DFT results

Y6Mg5Sb (Cmmm, no. 65) was studied in DFT (r2SCAN), where its E_hull equals 41 meV per atom, its atomisation energy per atom equals 3.27 eV/atom, its electronic DOS g(E_F) equals 0.78 per eV per atom, its unrenormalised electronic heat capacity coefficient equals 22.0 mJ/(mol K²), its theoretical density equals 3.97 g cm⁻³ and its DFT+SOC formation energy equals -0.288 eV/atom.
Within DFT (r2SCAN), MgRh6Cu (C2/m, no. 12) is found to have an E_hull of 47 meV per atom, an atomisation energy per atom of 4.88 eV/atom, an electronic DOS g(E_F) of 0.88 per eV per atom, an unrenormalised electronic heat capacity coefficient of 16.64 mJ/(mol K²) and a theoretical density of 10.7 g cm⁻³.
Ti2RhPt (P4/mmm, no. 123) was studied in DFT (r2SCAN), where its E_hull equals 19 meV per atom, its atomisation energy per atom equals 6.01 eV/atom, its electronic DOS g(E_F) equals 0.72 per eV per atom, its unrenormalised electronic heat capacity coefficient equals 6.80 mJ/(mol K²), its theoretical density equals 10.85 g cm⁻³ and its DFT+SOC formation energy equals -0.889 eV/atom.
Within DFT (r2SCAN), Y4UP5 (Immm) is found to have an E_hull of 2 meV per atom, an atomisation energy per atom of 5.66 eV/atom, an electronic DOS g(E_F) of 0.18 per eV per atom, an unrenormalised electronic heat capacity coefficient of 4.2 mJ/(mol K²), a theoretical density of 5.43 g cm⁻³ and a DFT+SOC formation energy of -1.774 eV/atom.
Within DFT (r2SCAN), ScMgRh2 (P4/mmm, no. 123) is found to have an E_hull of 0.0 meV per atom, an atomisation energy per atom of 4.99 eV/atom, an electronic DOS g(E_F) of 0.35 per eV per atom, an unrenormalised electronic heat capacity coefficient of 3.28 mJ/(mol K²) and a theoretical density of 7.34 g cm⁻³.
MoNiPdPt (P4mm, no. 99) was studied in DFT (r2SCAN), where its E_hull equals 71 meV per atom, its atomisation energy per atom equals 5.15 eV/atom, its electronic DOS g(E_F) equals 0.71 per eV per atom, its unrenormalised electronic heat capacity coefficient equals 6.68 mJ/(mol K²), its theoretical density equals 13.55 g cm⁻³ and its DFT+SOC formation energy equals -0.126 eV/atom.
Sc2HgTl (Fm-3m, no. 225) was studied in DFT (r2SCAN), where its E_hull equals 2 meV per atom, its atomisation energy per atom equals 3.07 eV/atom, its electronic DOS g(E_F) equals 0.53 per eV per atom, its unrenormalised electronic heat capacity coefficient equals 4.96 mJ/(mol K²), its theoretical density equals 9.27 g cm⁻³ and its DFT+SOC formation energy equals -0.482 eV/atom.
MnRu5Al6 (Immm) was studied in DFT (r2SCAN), where its E_hull equals 0.0 meV per atom, its atomisation energy per atom equals 5.42 eV/atom, its electronic DOS g(E_F) equals 0.28 per eV per atom, its unrenormalised electronic heat capacity coefficient equals 7.8 mJ/(mol K²) and its theoretical density equals 7.46 g cm⁻³.
Sc3Ru3SiSb2 (P-62m, no. 189) was studied in DFT (r2SCAN), where its E_hull equals 0.0 meV per atom, its atomisation energy per atom equals 5.41 eV/atom, its electronic DOS g(E_F) equals 0.28 per eV per atom, its unrenormalised electronic heat capacity coefficient equals 6.03 mJ/(mol K²), its theoretical density equals 7.44 g cm⁻³ and its DFT+SOC formation energy equals -0.884 eV/atom.
SmZnGa (P63/mmc, no. 194) was studied in DFT (r2SCAN), where its E_hull equals 23 meV per atom, its electronic DOS g(E_F) equals 0.39 per eV per atom, its unrenormalised electronic heat capacity coefficient equals 2.79 mJ/(mol K²) and its theoretical density equals 7.49 g cm⁻³.
antimony phosphide (SbP) (C2, no. 5) was studied in r2SCAN+rVV10, where its E_hull equals 146 meV per atom, its atomisation energy per atom equals 3.03 eV/atom, its electronic DOS g(E_F) equals 0.21 per eV per atom, its unrenormalised electronic heat capacity coefficient equals 0.98 mJ/(mol K²), its theoretical density equals 4.67 g cm⁻³ and its DFT+SOC formation energy equals 0.148 eV/atom.
Within DFT (r2SCAN), Zr4VRu5 (P4/mmm, no. 123) is found to have an E_hull of 53 meV per atom, an atomisation energy per atom of 6.48 eV/atom, an electronic DOS g(E_F) of 0.37 per eV per atom, an unrenormalised electronic heat capacity coefficient of 8.6 mJ/(mol K²) and a theoretical density of 9.24 g cm⁻³.
Within DFT (r2SCAN), β-tungsten oxide (W10O29) is found to have an E_hull of 4 meV per atom, an atomisation energy per atom of 6.46 eV/atom, an electronic DOS g(E_F) of 0.10 per eV per atom, an unrenormalised electronic heat capacity coefficient of 9.0 mJ/(mol K²), a theoretical density of 7.10 g cm⁻³ and a DFT+SOC formation energy of -2.296 eV/atom. In experiments on it, the density is 7.16 g/cm³ (monoclinic, X-ray density) and the formation enthalpy is -2.15 eV/atom (monoclinic).
Within r2SCAN+rVV10, La4GeSeS2 (P2/m, no. 10) is found to have an E_hull of 15 meV per atom, an atomisation energy per atom of 5.82 eV/atom, an electronic DOS g(E_F) of 0.37 per eV per atom, an unrenormalised electronic heat capacity coefficient of 7.04 mJ/(mol K²) and a theoretical density of 5.84 g cm⁻³.
Sc2Zr4Ga3C3 (C2/c, no. 15) was studied in DFT (r2SCAN), where its E_hull equals 76 meV per atom, its atomisation energy per atom equals 5.96 eV/atom, its electronic DOS g(E_F) equals 0.33 per eV per atom, its unrenormalised electronic heat capacity coefficient equals 9.2 mJ/(mol K²) and its theoretical density equals 5.66 g cm⁻³.
Within DFT (r2SCAN), SrY2Ag (P4mm, no. 99) is found to have an E_hull of 85 meV per atom, an atomisation energy per atom of 3.31 eV/atom, an electronic DOS g(E_F) of 0.49 per eV per atom, an unrenormalised electronic heat capacity coefficient of 4.64 mJ/(mol K²) and a theoretical density of 4.76 g cm⁻³.
Within DFT (r2SCAN), La3IrPt2Ga3 (P-62m, no. 189) is found to have an E_hull of 0.0 meV per atom, an atomisation energy per atom of 5.34 eV/atom, an electronic DOS g(E_F) of 0.51 per eV per atom, an unrenormalised electronic heat capacity coefficient of 10.80 mJ/(mol K²), a theoretical density of 10.35 g cm⁻³ and a DFT+SOC formation energy of -1.015 eV/atom.
Within DFT (r2SCAN), Mn3Pt (P-4m2, no. 115) is found to have an E_hull of 12 meV per atom, an atomisation energy per atom of 4.31 eV/atom, an electronic DOS g(E_F) of 0.59 per eV per atom, an unrenormalised electronic heat capacity coefficient of 5.52 mJ/(mol K²), a theoretical density of 10.25 g cm⁻³ and a DFT+SOC formation energy of -0.460 eV/atom.
ZrCoGe (Pnma, no. 62) was studied in DFT (r2SCAN), where its E_hull equals 0.0 meV per atom, its atomisation energy per atom equals 5.45 eV/atom, its electronic DOS g(E_F) equals 0.64 per eV per atom, its unrenormalised electronic heat capacity coefficient equals 4.50 mJ/(mol K²) and its theoretical density equals 7.90 g cm⁻³.
Within DFT (r2SCAN), Y6GaP2Se3 (C2/m, no. 12) is found to have an E_hull of 24 meV per atom, an atomisation energy per atom of 5.31 eV/atom, an electronic DOS g(E_F) of 0.27 per eV per atom, an unrenormalised electronic heat capacity coefficient of 7.6 mJ/(mol K²) and a theoretical density of 5.20 g cm⁻³.
Within DFT (r2SCAN), CaRh2Sn2 (I4/mmm, no. 139) is found to have an E_hull of 21 meV per atom, an atomisation energy per atom of 4.53 eV/atom, an electronic DOS g(E_F) of 0.34 per eV per atom, an unrenormalised electronic heat capacity coefficient of 3.95 mJ/(mol K²), a theoretical density of 7.40 g cm⁻³ and a DFT+SOC formation energy of -0.634 eV/atom.
Within DFT (r2SCAN), AgIn2Al (R3m) is found to have an E_hull of 124 meV per atom, an atomisation energy per atom of 2.74 eV/atom, an electronic DOS g(E_F) of 0.32 per eV per atom, an unrenormalised electronic heat capacity coefficient of 3.00 mJ/(mol K²) and a theoretical density of 7.12 g cm⁻³.
Within DFT (r2SCAN), Sc6SnS3 (P21/m, no. 11) is found to have an E_hull of 92 meV per atom, an atomisation energy per atom of 5.01 eV/atom, an electronic DOS g(E_F) of 0.51 per eV per atom, an unrenormalised electronic heat capacity coefficient of 12.1 mJ/(mol K²), a theoretical density of 3.92 g cm⁻³ and a DFT+SOC formation energy of -1.386 eV/atom.
Ni3Pt2 (P-1) was studied in DFT (r2SCAN), where its E_hull equals 39 meV per atom, its atomisation energy per atom equals 5.14 eV/atom, its electronic DOS g(E_F) equals 0.91 per eV per atom, its unrenormalised electronic heat capacity coefficient equals 10.70 mJ/(mol K²), its theoretical density equals 14.77 g cm⁻³ and its DFT+SOC formation energy equals -0.070 eV/atom.